At the DFT (LDA) level, trigonal BAl2P2As (P3m1) shows a cell volume of 107.5 Å³, a number of atoms in the cell of 6 and a volume per atom of 17.92 Å³. According to PBE+D3(BJ), monoclinic TiZrHf2S8 (P2/m) has a cell volume (12 atoms) of 250.3 Å³ and a volume per atom of 20.86 Å³. At the DFT-PBEsol level, high-temperature trivanadium pentoxide (C2/c) shows a cell volume of 319.0 Å³ and a number of formula units Z of 4. At the r²SCAN+U+rVV10 level, CrMoF7 (P21) shows a cell volume (36 atoms) of 474.1 Å³. At the DFT-r2SCAN level, rhombohedral AlMg3Gd2 (R-3m) shows a cell volume (hexagonal axes, Z = 3) of 442.8 Å³. At the PET-OMat-S (machine-learned potential) level, cubic FeCaSrMgO6 (F-43m) shows a cell volume of 518.2 Å³ and a number of atoms in the cell of 40. At the DFT (LDA) level, Cu2ZnSnSe4 (Fmm2) shows a cell volume (32 atoms) of 708.8 Å³. At the DFT-r2SCAN level, CsKCdSe2 (P-4m2) shows a cell volume of 177.8 Å³ and a number of formula units Z of 1. At the r²SCAN+SOC level, trigonal Ga2V3HfC2 (P3m1) shows a cell volume (8 atoms) of 102.8 Å³. At the DFT-PBEsol level, orthorhombic IrSbTe (Pca2_1) shows a cell volume (Z = 4) of 262.5 Å³. According to DFT-r2SCAN, tetragonal Al2ZnNi3 (P4/mmm) has a cell volume (Z = 1) of 70.09 Å³. According to r²SCAN+rVV10, tetragonal CdK2GeSe4 (I-4) has a cell volume of 476.8 Å³ and a number of formula units Z of 2. At the DFT-r2SCAN level, tetragonal Mn3Tl2Se4 (P4_2/mcm) shows a cell volume (Z = 2) of 473.0 Å³ and a volume per atom of 26.28 Å³. At the AM05 level, rhombohedral elemental silver (R-3m) shows a cell volume (hexagonal axes, 9 atoms) of 150.2 Å³. At the WC level, trigonal RbCsTeSe (P3m1) shows a cell volume of 175.1 Å³ and a number of formula units Z of 1. According to DFT-HSE06, tetragonal NiPtHfSi2 (I-4m2) has a cell volume of 145.8 Å³, a number of atoms in the cell of 10 and a volume per atom of 14.58 Å³.